With r2SCAN+rVV10, we obtain for SrMgLaIn (F-43m) a unit-cell volume of 513.8 Å³ and a number of formula units Z of 4.